First-principles data

According to DFT-HSE06, rhombohedral GeI2La2 (No. 166) has a calculated electronic band gap of 0.70 eV.
According to r2SCAN+rVV10, orthorhombic Ba2InSe5Yb (No. 36) has a calculated electronic band gap of 0.00 eV.